First-principles data

UCa2Na2S6 (space group #12); r2SCAN+rVV10; energy separation between the two highest valence bands: 0.22 eV
C$_{7}$H$_{7}$NO (space group #14); r2SCAN+rVV10; energy separation between the two highest valence bands: 0.00 eV
CaSb$_{2}$Te$_{4}$ (space group #166); r2SCAN+rVV10; energy separation between the two highest valence bands: 0.70 eV
Ba$_{2}$ZnPN (space group #11); r2SCAN+rVV10; energy separation between the two highest valence bands: 0.43 eV